Simulation summary

With rVV10, we obtain for CaSrZrSnO₆ (F-43m, no. 216) a cell volume V of 562.1 Å³, a number of formula units Z of 4 and a volume per atom of 14.05 Å³.
Calculations on Ba₅Sb₂OTe (P4/mmm, no. 123) with r2SCAN+rVV10 yield a cell volume V (9 atoms) of 342.7 Å³.
Calculations on Mg₂AgCl₅ (Cmcm, no. 63) with HSE06 hybrid DFT yield a cell volume V (Z = 4) of 747.9 Å³.
Calculations on anti-La2O3-type Mg₃Sb₂ with DFT (PBE) yield a cell volume V (5 atoms) of 133.1 Å³ and a volume per atom of 26.62 Å³.
With r2SCAN meta-GGA, we obtain for Li₂BaBiF₆ (Fm-3m, no. 225) a cell volume V (40 atoms) of 490.8 Å³.
With DFT (PBEsol), we obtain for Hf₅ZrO₃ (R3, no. 146) a cell volume V (hexagonal axes) of 409.1 Å³, a number of atoms in the cell of 27 and a volume per atom of 15.15 Å³.
Calculations on rhombohedral bismuth iron oxide with DFT (PBEsol) (remark: not the ground state; doubtful) yield a cell volume V (hexagonal axes) of 345.4 Å³ and a number of formula units Z of 6.
With r2SCAN meta-GGA, we obtain for LiGaTi₂O₆ (Cm, no. 8) a cell volume V (20 atoms) of 201.2 Å³.
Calculations on K2TeBr6 (I4/m) with r2SCAN meta-GGA yield a cell volume V (Z = 2) of 617.7 Å³.
Calculations on Ba₂Sr(CO₃)₃ (P6₃mc, no. 186) with r2SCAN meta-GGA yield a cell volume V (30 atoms) of 430.8 Å³ and a volume per atom of 14.36 Å³.
Calculations on bismuth orthotantalate (BiTaO₄) (Cmc2₁, no. 36) with SevenNet-0+D3(BJ) (machine-learned potential) yield a cell volume V of 330.5 Å³, a number of atoms in the cell of 24 and a volume per atom of 13.77 Å³.
Calculations on Sr₄GdSn₁₁O₁₆ (P1, no. 1) with r2SCAN meta-GGA yield a cell volume V (Z = 1) of 595.5 Å³.
With r2SCAN+rVV10, we obtain for CsRbAuP (P2₁/m, no. 11) a cell volume V (Z = 2) of 256.6 Å³ and a volume per atom of 32.07 Å³.
With DFT-LDA, we obtain for Cs₂MgPbTe₄ (I-42m, no. 121) a cell volume V (Z = 2) of 589.1 Å³.
With rev-vdW-DF2, we obtain for niobium diphosphide (NbP₂) (C2/m, no. 12) a cell volume V (Z = 4) of 193.5 Å³.
Calculations on PdPt₅ (P-6m2, no. 187) with PET-OMat-S (machine-learned potential) yield a cell volume V (Z = 1) of 93.82 Å³.